{"formula": "Cr4GeS8", "sg": "F-43m", "case": "(110) surface, ending in S (out of CrS2) over CrS (out of CrS2) and Cr2GeS4", "xc": "DFT (r2SCAN)", "change in distance of the outermost S atoms from the slab midplane on relaxation [Å]": -0.10}
{"formula": "Ag4SbTe", "sg": "P4/mmm", "xc": "DFT (r2SCAN)", "CIELAB lightness L*": 67, "color coordinate a*": 3, "yellowness (b*)": -3, "chroma in the CIE L*a*b* colour space": 5}
{"formula": "Ga2Ba2Ge2P", "sg": "C2/m", "xc": "DFT (r2SCAN)", "interband imaginary permittivity ε″ at 3 eV": 15, "interband imaginary permittivity ε″ at 5 eV": 7.8}
{"formula": "Ga2MgSiN4", "sg": "I-42m", "xc": "DFT (LDA)", "computed Eg (direct) [eV]": 3.181}
{"formula": "La4SnSbSe2", "sg": "P2/m", "xc": "r2SCAN+rVV10", "La 5d orbital occupancy per atom": 2.0, "lanthanum 5d band centre (filled states only, Fermi level at zero) [eV]": -2.63, "La 4f orbital occupancy per atom": 0.2, "lanthanum 4f band centre (filled states only, Fermi level at zero) [eV]": -1.92, "Sn 5s orbital occupancy per atom": 1.3, "tin 5s band centre (filled states only, Fermi level at zero) [eV]": -6.79}
{"formula": "CuSi64", "sg": "R-3m", "xc": "DFT (r2SCAN)", "B0 [GPa]": 97}
{"formula": "copper monotelluride (CuTe)", "sg": "C2/m", "xc": "DFT (r2SCAN)", "width of the energy range where the principal components of Re ε differ in sign [eV]": 1.08, "absorptive part ε2 of the interband dielectric function averaged from 800 to 2500 nm": 22}
{"formula": "In8NiCa2", "sg": "P4/mmm", "xc": "DFT (r2SCAN)", "enthalpy of formation [eV atom⁻¹]": -0.4}